Calculated properties

Au6K4S5 in No. 190 was studied in r2SCAN+rVV10, where its pressure coefficient of the band gap dE_g/dP equals -42.9 meV/GPa, its theoretical bandgap volume deformation potential αV equals 1.16 eV, its theoretical hydrostatic deformation potential of the lowest direct gap (dE/d ln V) equals 1.16 eV and its bulk modulus equals 27.0 GPa.